r2SCAN+rVV10 predicts that InBa2GeSe5 (No. 36) has a mean atoms-in-molecules (AIM) basin volume for Ba of 26.7 Å3, a mean atoms-in-molecules (AIM) basin volume for In of 19.8 Å3, a mean atoms-in-molecules (AIM) basin volume for Ge of 18.0 Å3 and a mean atoms-in-molecules (AIM) basin volume for Se of 33.6 Å3.